Calculated properties

When Hf2ZrSe (Cmcm) is calculated with r2SCAN, the states at the Fermi level per eV per atom of its element (Hf 5d) is 0.55, the states at the Fermi level per eV per atom of its element (Zr 4d) is 0.61 and the states at the Fermi level per eV per atom of its element (Se 4p) is 0.032.
When Ca2Pt4Ge3As (P-4m2) is calculated with r2SCAN, the states at the Fermi level per eV per atom of its element (Ca 3d) is 0.31, the states at the Fermi level per eV per atom of its element (Pt 5d) is 0.31, the states at the Fermi level per eV per atom of its element (Ge 4s) is 0.064, the states at the Fermi level per eV per atom of its element (Ge 4p) is 0.46, the states at the Fermi level per eV per atom of its element (As 4s) is 0.042 and the states at the Fermi level per eV per atom of its element (As 4p) is 0.24.
When Ba3Au2Al4 (C2/m) is calculated with r2SCAN, the states at the Fermi level per eV per atom of its element (Ba 5d) is 0.68, the states at the Fermi level per eV per atom of its element (Au 5d) is 0.090 and the states at the Fermi level per eV per atom of its element (Al 3p) is 0.67.
We ran r2SCAN on rhombohedral Fe17Y2 and found that its states at the Fermi level per eV per atom of its element (Y 4d) is 0.34 and its states at the Fermi level per eV per atom of its element (Fe 3d) is 0.40.
When Sn3GaAu4Sr2 (P-4m2, no. 115) is calculated with r2SCAN, the states at the Fermi level per eV per atom of its element (Sr 4d) is 0.39, the states at the Fermi level per eV per atom of its element (Au 5d) is 0.11, the states at the Fermi level per eV per atom of its element (Ga 4s) is 0.13, the states at the Fermi level per eV per atom of its element (Ga 4p) is 0.44, the states at the Fermi level per eV per atom of its element (Sn 5s) is 0.056 and the states at the Fermi level per eV per atom of its element (Sn 5p) is 0.51.
We ran r²SCAN+rVV10 on Eu2Sr2SbAsO (I4mm, no. 107) and found that its states at the Fermi level per eV per atom of its element (As 4p) is 0.015 and its states at the Fermi level per eV per atom of its element (O 2p) is 0.016.
We ran r2SCAN on Ga4Ca3Sr2 (P21/c, no. 14) and found that its states at the Fermi level per eV per atom of its element (Sr 4d) is 0.62, its states at the Fermi level per eV per atom of its element (Ca 3d) is 0.43, its states at the Fermi level per eV per atom of its element (Ga 4s) is 0.010 and its states at the Fermi level per eV per atom of its element (Ga 4p) is 0.81.
We ran r2SCAN on CdSrGe (Pnma, no. 62) and found that its states at the Fermi level per eV per atom of its element (Sr 4d) is 0.096, its states at the Fermi level per eV per atom of its element (Cd 4d) is 0.003, its states at the Fermi level per eV per atom of its element (Ge 4s) is 0.009 and its states at the Fermi level per eV per atom of its element (Ge 4p) is 0.098.